## SrEuPBr (R3m)
r2SCAN+rVV10 results
formation energy relative to the convex hull: 9 meV per atom
cohesive energy (E_coh): 4.16 eV/atom
D(EF): 0.22 per eV per atom
bare Sommerfeld coefficient: 2.08 mJ/(mol K²)
mass density: 4.86 g/cm3

## SrSn4Se8 (R-3m)
r2SCAN+rVV10 results
heat capacity at 50 K and constant volume: 146 J/(mol K)
heat capacity at 100 K and constant volume: 251 J/(mol K)
heat capacity at 200 K and constant volume: 303 J/(mol K)
heat capacity at 298 K and constant volume: 315 J/(mol K)
heat capacity at 600 K and constant volume: 321 J/(mol K)
heat capacity at 1000 K and constant volume: 324 J/(mol K)

## Ag3Au5 (Pmm2)
r²SCAN results
formation energy relative to the convex hull: 9 meV per atom
cohesive energy (E_coh): 3.27 eV/atom
D(EF): 0.28 per eV per atom
bare Sommerfeld coefficient: 5.36 mJ/(mol K²)
mass density: 15.6 g/cm3
formation energy per atom including spin-orbit coupling: -0.057 eV/atom

## Nb4V3Rh (P4/mmm)
r²SCAN results
formation energy relative to the convex hull: 58 meV per atom
cohesive energy (E_coh): 5.79 eV/atom
D(EF): 0.88 per eV per atom
bare Sommerfeld coefficient: 16.64 mJ/(mol K²)
mass density: 8.30 g/cm3

## amorphous W64Si36
r²SCAN results
remark: a learned potential made the glass
total DOS at the Fermi level: 0.50 per eV per atom
γ_band: 1.4 ×10⁻⁴ k_B/K per atom

## MoNi7 (P-6m2)
r²SCAN results
formation energy relative to the convex hull: 86 meV per atom
cohesive energy (E_coh): 4.72 eV/atom
D(EF): 0.93 per eV per atom
bare Sommerfeld coefficient: 17.52 mJ/(mol K²)
mass density: 9.54 g/cm3

## MgCrV(PO4)2F2 (P-1)
r2SCAN+U results
phonon entropy at 50 K: 10 J/(mol K)
phonon entropy at 100 K: 46 J/(mol K)
phonon entropy at 200 K: 141 J/(mol K)
phonon entropy at 298 K: 230 J/(mol K)
phonon entropy at 600 K: 434 J/(mol K)
phonon entropy at 1000 K: 609 J/(mol K)

## PdPt2Sn4 (R-3m)
r²SCAN results
formation energy relative to the convex hull: 7 meV per atom
cohesive energy (E_coh): 4.57 eV/atom
D(EF): 0.30 per eV per atom
bare Sommerfeld coefficient: 5.04 mJ/(mol K²)
mass density: 10.86 g/cm3
formation energy per atom including spin-orbit coupling: -0.483 eV/atom

## Li2U3O7(PO4)2 (I41/amd)
r²SCAN results
phonon entropy at 50 K: 46 J/(mol K)
phonon entropy at 100 K: 141 J/(mol K)
phonon entropy at 200 K: 319 J/(mol K)
phonon entropy at 298 K: 460 J/(mol K)
phonon entropy at 600 K: 770 J/(mol K)
phonon entropy at 1000 K: 1030 J/(mol K)

## K2ReF6 (P-3m1)
r²SCAN results
phonon entropy at 50 K: 34.2 J/(mol K)
phonon entropy at 100 K: 98.1 J/(mol K)
phonon entropy at 200 K: 200.7 J/(mol K)
phonon entropy at 298 K: 274.5 J/(mol K)
phonon entropy at 600 K: 418.5 J/(mol K)
phonon entropy at 1000 K: 530.1 J/(mol K)

## Y6Ir5Pd (Immm)
r²SCAN results
formation energy relative to the convex hull: 0.0 meV per atom
cohesive energy (E_coh): 6.25 eV/atom
D(EF): 0.36 per eV per atom
bare Sommerfeld coefficient: 10.2 mJ/(mol K²)
mass density: 11.01 g/cm3
formation energy per atom including spin-orbit coupling: -0.860 eV/atom

## amorphous Hf66Al34 oxide
r2SCAN+rVV10 results
remark: a learned potential made the glass
lattice vibrational entropy at 300 K: 2.18 k_B per atom
ZPVE: 74.6 meV per atom